| crystal | symmetry | system | method | remark | result |
|---|---|---|---|---|---|
| Ga4GeSb2Te | I-42m | B on Ge's site, in the growth that favours it most | r2SCAN+rVV10 with HSE06 band edges | - | formation energy with Fermi level at valence band top (charge 0) 1.32 eV; formation energy with Fermi level at valence band top (charge -1) 1.33 eV |
| AgBS₂ | R3c, rhombohedral | S self-interstitial, growth conditions giving the lowest defect formation energy | r2SCAN with HSE06 band edges | further charges may be stable | formation energy with Fermi level at valence band top (charge 0) 1.03 eV; formation energy with Fermi level at valence band top (charge -2) 3.96 eV |
| Ga₅P₃Se₃ | Pmm2, orthorhombic | P-on-Se antisite defect, lattice site 2h, frac. coords 0.5 0.34 0.73, in the growth limit where the defect forms most readily | r2SCAN with HSE06 band edges | further charges may be stable | formation energy with Fermi level at valence band top (charge 0) 0.86 eV; formation energy with Fermi level at valence band top (charge -1) 1.24 eV |
| wurtzite BP | P63mc | Al on B's site, in the growth that favours it most | r2SCAN with HSE06 band edges | - | formation energy with Fermi level at valence band top (charge 0) 2.69 eV |
| SrCuInS₃ | P2₁/m, monoclinic | substitutional Li impurity at the Sr site, growth conditions giving the lowest defect formation energy | r2SCAN with HSE06 band edges | further charges may be stable | formation energy with Fermi level at valence band top (charge -1) 0.94 eV |
| LuY3O6 | C2 | Mg on Lu's site, site 4c at 0.25 0.28 0.22, in the growth that favours it most | r2SCAN with HSE06 band edges | - | formation energy with Fermi level at valence band top (charge +1) 1.38 eV; formation energy with Fermi level at valence band top (charge 0) 2.23 eV; formation energy with Fermi level at valence band top (charge -1) 3.42 eV |
| La3AgSiS7 | P63 | F on S's site, site 6c at 0.12 0.59 0.77, in the growth that favours it most | r2SCAN with HSE06 band edges | - | formation energy with Fermi level at valence band top (charge +1) -0.59 eV; formation energy with Fermi level at valence band top (charge -1) 4.18 eV |
| magnesium metaniobate | Pbcn, orthorhombic | O self-interstitial, growth conditions giving the lowest defect formation energy | r2SCAN with HSE06 band edges | - | formation energy with Fermi level at valence band top (charge +1) 1.20 eV; formation energy with Fermi level at valence band top (charge 0) 2.71 eV; formation energy with Fermi level at valence band top (charge -1) 6.25 eV; formation energy with Fermi level at valence band top (charge -2) 8.55 eV |
| Bi₂Si₃O₉ | P6₃/m, hexagonal | missing Si atom, growth conditions giving the lowest defect formation energy | r2SCAN with HSE06 band edges | - | formation energy with Fermi level at valence band top (charge +3) 2.51 eV; formation energy with Fermi level at valence band top (charge +1) 4.87 eV; formation energy with Fermi level at valence band top (charge 0) 5.76 eV; formation energy with Fermi level at valence band top (charge -1) 7.59 eV; formation energy with Fermi level at valence band top (charge -2) 9.56 eV; formation energy with Fermi level at valence band top (charge -3) 12.75 eV |
| Ga₈As₇P | F-43m, cubic | missing Ga atom, 16e (0.13, 0.13, 0.13), under optimal growth conditions for forming this defect | r2SCAN with HSE06 band edges | - | formation energy with Fermi level at valence band top (charge -2) 3.83 eV; formation energy with Fermi level at valence band top (charge -3) 4.56 eV |
| SrNb₂O₄ | Pbcm, orthorhombic | missing Nb atom, defect at 4d (0.16, 0.75, 0.25), synthesis conditions under which it forms most readily | r2SCAN with HSE06 band edges | - | formation energy with Fermi level at valence band top (charge -3) 6.30 eV |
| BaLa2O4 | Fd-3m | Zr on La's site, in the growth that favours it most | r2SCAN with HSE06 band edges | further charges may be stable | formation energy with Fermi level at valence band top (charge +1) -2.80 eV |
| MgHgSi₂P₄ | I-4, tetragonal | Hg-on-Mg antisite defect, growth conditions giving the lowest defect formation energy | r2SCAN with HSE06 band edges | - | formation energy with Fermi level at valence band top (charge +2) 0.48 eV; formation energy with Fermi level at valence band top (charge +1) 0.11 eV; formation energy with Fermi level at valence band top (charge 0) 0.05 eV |
| BaRh2Ge4S6 | Pbca | Ba vacancy, in the growth that favours it most | r2SCAN with HSE06 band edges | further charges may be stable | formation energy with Fermi level at valence band top (charge -2) 2.89 eV |
| gallium monosulfide | P-6m2, hexagonal | substitutional N impurity at the S site, 2i site, fractional coordinates 2/3, 1/3, 0.15, growth regime where this defect forms most readily | r2SCAN+rVV10 with HSE06 band edges | - | formation energy with Fermi level at valence band top (charge 0) 2.09 eV; formation energy with Fermi level at valence band top (charge -1) 2.67 eV |
| pyrope (Mg₃Al₂Si₃O₁₂) | - | Si-on-Al antisite defect, growth conditions giving the lowest defect formation energy | r2SCAN with HSE06 band edges | further charges may be stable | formation energy with Fermi level at valence band top (charge +1) -3.48 eV |